Calculated properties

* MnO6SeSr (space group P312): r2SCAN+U band gap pressure coefficient 14.4 meV/GPa, theoretical band gap volume deformation potential -1.61 eV, theoretical V(∂E_g^dir/∂V) -1.64 eV, d(log moment)/d(log volume) 0.29, bulk modulus 112 GPa
* GeO6SnTi (space group P-31c): r2SCAN meta-GGA band gap pressure coefficient 20.3 meV/GPa, theoretical band gap volume deformation potential -4.50 eV, theoretical V(∂E_g^dir/∂V) -5.04 eV, bulk modulus 222 GPa
* F12Hf3ORb2 (space group R-3m): r2SCAN meta-GGA band gap pressure coefficient 42.4 meV/GPa, theoretical band gap volume deformation potential -2.51 eV, theoretical V(∂E_g^dir/∂V) -2.57 eV, bulk modulus 59.2 GPa
* CoFe(PO4)2 (space group P21/m): r2SCAN+U band gap pressure coefficient 9.7 meV/GPa, theoretical band gap volume deformation potential -0.58 eV, theoretical V(∂E_g^dir/∂V) -0.58 eV, d(log moment)/d(log volume) 0.04, bulk modulus 60.2 GPa
* Ca2GeTe3 (space group Immm): r2SCAN+rVV10 band gap pressure coefficient -11.2 meV/GPa, theoretical band gap volume deformation potential 0.50 eV, theoretical V(∂E_g^dir/∂V) 0.46 eV, bulk modulus 45.0 GPa
* BH4NaO4 (space group P212121): r2SCAN meta-GGA band gap pressure coefficient 122 meV/GPa, theoretical band gap volume deformation potential -4.47 eV, theoretical V(∂E_g^dir/∂V) -4.65 eV, bulk modulus 36.7 GPa
* FPSi (space group P3m1): r2SCAN+rVV10 band gap pressure coefficient -23.1 meV/GPa, theoretical band gap volume deformation potential 0.48 eV, theoretical V(∂E_g^dir/∂V) -0.17 eV, bulk modulus 20.8 GPa
* BaLa2Se4 (space group Cmcm): r2SCAN+rVV10 band gap pressure coefficient -50.8 meV/GPa, theoretical band gap volume deformation potential 2.56 eV, theoretical V(∂E_g^dir/∂V) 2.56 eV, bulk modulus 50.4 GPa
* MnO12P3Ti2 (space group R-3c): r2SCAN+U band gap pressure coefficient -3.0 meV/GPa, theoretical band gap volume deformation potential 0.43 eV, theoretical V(∂E_g^dir/∂V) 0.45 eV, d(log moment)/d(log volume) 0.17, bulk modulus 140 GPa
* Ho3ScO6 (space group R-3): r2SCAN meta-GGA (remark: 4f levels left out) band gap pressure coefficient 31.8 meV/GPa, theoretical band gap volume deformation potential -5.21 eV, theoretical V(∂E_g^dir/∂V) -5.21 eV, bulk modulus 164 GPa
* Mn2TiSnO6 (space group R3): r2SCAN+U band gap pressure coefficient 3.2 meV/GPa, theoretical band gap volume deformation potential -0.59 eV, theoretical V(∂E_g^dir/∂V) -0.52 eV, d(log moment)/d(log volume) 0.08, bulk modulus 184 GPa
* ordered Sr0.5Ca0.5P (space group P-62m): r2SCAN+rVV10 band gap pressure coefficient 1.4 meV/GPa, theoretical band gap volume deformation potential -0.08 eV, theoretical V(∂E_g^dir/∂V) 0.34 eV, bulk modulus 53.9 GPa